According to r2SCAN+rVV10, CsLa2AgSe4 [Cmcm] has an electron effective mass along the a axis of 0.43 m_e, a m_e*[010] of 1.2 m_e and an effective electron mass in the c direction of 3.0 m_e. At the r2SCAN+rVV10 level, C14H14Cl2CuN2O2 [P-1] shows an average Bader volume per N atom of 11.6 Å3, an average Bader volume per H atom of 5.9 Å3, an average Bader volume per Cu atom of 10.0 Å3, an average Bader volume per C atom of 10.0 Å3, an average Bader volume per O atom of 16.3 Å3 and an average Bader volume per Cl atom of 32.0 Å3.